Computed values

* TlMnF4 in C2/c: r2SCAN+U heat capacity at constant volume (50 K) 43.8 J/(mol K), heat capacity at constant volume (100 K) 78.0 J/(mol K), heat capacity at constant volume (200 K) 114.0 J/(mol K), heat capacity at constant volume (298 K) 129.6 J/(mol K), heat capacity at constant volume (600 K) 144.0 J/(mol K), heat capacity at constant volume (1000 K) 147.6 J/(mol K)
* gamma′-TaCo3, [111] axis strained uniaxially by -3%: PBEsol+DMFT electronic heat capacity coefficient 11.060 mJ/(mol K²)
* CoPtAgCu in Pmm2, using the CoNiAgCu cell parameters: PBEsol+DMFT electronic heat capacity coefficient 56.84 mJ/(mol K²)
* HfZr5 in P-62m: r²SCAN hull distance 27 meV atom⁻¹, cohesive energy (E_coh) 5.79 eV per atom, density of states at the Fermi energy 0.75 per eV per atom, γ_band 10.62 mJ/(mol K²), density 7.53 g/cm^3, ΔHf (incl. SOC) 0.011 eV per atom